Computed values

[HSE06] Ca3Ga2Si3O12 garnet: calculated band gap = 6.4 eV
[r2SCAN] Hf3Cd2N2 (space group P63/mmc, No. 194): calculated band gap = 0.0 eV